Computed values

r2SCANh gives CuNiPdO₄ in Imma a volume of the unit cell of 296.8 Å³ and a number of atoms in the cell of 28.